{"formula": "PtSe5SF2", "sg": "P1", "xc": "r2SCAN+rVV10", "unit-cell volume [Å³]": 197.6, "number of atoms in the cell": 9, "volume per atom [Å³]": 21.95}
{"formula": "HfSn3O8", "sg": "R-3m", "xc": "MACE-MPA-0 (machine-learned potential)", "unit cell volume (hexagonal axes, 36 atoms) [Å³]": 395.7}
{"formula": "PbCuO2Br", "sg": "P21/m, no. 11", "xc": "r2SCANh", "volume of the conventional unit cell (Z = 2) [Å³]": 202.7, "volume per atom [Å³]": 20.27}
{"formula": "Mg4Zn2CdO7", "sg": "C2/m, no. 12", "xc": "DFT-PBE", "volume of the conventional unit cell (Z = 2) [Å³]": 291.9, "volume per atom [Å³]": 10.43}